r²SCAN+U run on monoclinic BaMn(PO4)F2 [P21/c] finished: mean phonon frequency ⟨ω⟩ for Ba atoms = 96 cm⁻¹, mean phonon frequency ⟨ω⟩ for Mn atoms = 292 cm⁻¹, mean phonon frequency ⟨ω⟩ for P atoms = 630 cm⁻¹, mean phonon frequency ⟨ω⟩ for O atoms = 495 cm⁻¹, mean phonon frequency ⟨ω⟩ for F atoms = 280 cm⁻¹
HSE06 run on Si2N2O [Cmc21], P on Si's site next to interstitial H (remark: some electrons of P_Si–H_i(-4) may be the host's own; P_Si–H_i(-4) may not be converged; the host may rearrange around P_Si–H_i(-4); some electrons of P_Si(-3) may be the host's own) finished: pairing energy (P(Si)^{3-} + H(i)^{-} ⇌ (P(Si)-H(i))^{4-}, energy released on pairing) = -0.18 eV
r2SCAN run on α-Co3Sn2, (001) facet, Sn termination above 3 Co finished: workfunction = 4.42 eV
r²SCAN + SOC run on tetragonal TbIrSi3 [I4mm] (remark: The undoped crystal's own electrons and holes change the coefficient by 10 μV/K or more up to 10²¹ per cm³ at 300 K, up to 10²¹ at 600 K and up to 10²¹ at 900 K, and the second set's often at heavier doping and lower temperature too. Those values hang on the overlap, and on giving electrons and holes the same relaxation time. In the DFT code and without spin-orbit coupling, HSE06 gives these bands no gap) finished: S_undoped(300 K) = 2 uV/K, S_undoped(600 K) = 4 uV/K, S_undoped(900 K) = 5 uV/K
r2SCAN run on orthorhombic Ho2NiGe6 [Amm2] (remark: metallic, and in good metals electrons carry most of the heat) finished: electronic thermal conductivity κ_e at 300 K estimated using the Wiedemann-Franz law = 19 W/mK, ratio of bulk to shear moduli (K/G) = 1.45, longitudinal speed of sound = 4.71 km/s, transverse speed of sound = 2.82 km/s, average sound velocity = 3.12 km/s, Θ_D = 349 K, theoretical minimum κ_L = 0.81 W/mK
r²SCAN with HSE06 band edges run on TlAlGeS3 [P21/m], As on Ge's site finished: (-/+) level relative to the valence band maximum = 0.54 eV, (-/+) level's depth below the conduction band minimum = 0.57 eV
r2SCAN run on monoclinic RuGe2 [C2/m], (111) facet finished: surface energy σ = 1.35 J/m²
HSE06 run on orthorhombic AlSbO3 [P212121] finished: calculated minimum direct energy gap = 5.25 eV, calculated E_g^SOC = 5.16 eV, calculated E_g^dir (with SOC) = 5.24 eV
r2SCAN run on CeCo12B6 [R-3m] finished: rigidity modulus = 126 GPa, Young's modulus of elasticity = 319 GPa, negative ratio of transverse to axial strain = 0.26, density = 8.11 g/cc, bulk modulus = 221 GPa, universal elastic anisotropy (A_U) = 0.12
r2SCAN run on orthorhombic BiCu2O2(PO4) [Pnma] finished: hull distance = 30 meV/atom, E_coh = 4.58 eV per atom, density = 6.44 g/cc, formation enthalpy with spin-orbit coupling = -1.485 eV per atom
r2SCAN run on hexagonal Na5Pu3O12 [P-62m] finished: nearest-neighbour Pu–O distance = 1.86 angstrom, nearest-neighbour Na–O distance = 2.32 angstrom
HSE06 run on triclinic C28H22Cl2CuN6O2S2 [P-1] finished: magnitude of the largest Cu magnetic moment within atomic spheres = 0.67 Bohr magnetons
r2SCAN run on monoclinic FeCo6 [C2/m] finished: slope of ln(magnetic moment) vs. ln(volume) = 0.41, bulk modulus = 204 GPa
r2SCAN run on hexagonal K6CoSe4 [P63mc] finished: net magnetic moment μ = 0.00 μ_B/atom
r²SCAN shifted to the HSE06 gap run on beta-Na2UO4 [Pbca] finished: refractive index at 589 nm for light polarized along a = 1.94, refractive index n_b at 589 nm = 1.93, index of refraction along c at a wavelength of 589 nm = 1.92
r²SCAN+rVV10 run on tetragonal Sr4AlTi2NbO12 [I4/mmm] finished: rigidity modulus = 121 GPa, Young's modulus of elasticity = 298 GPa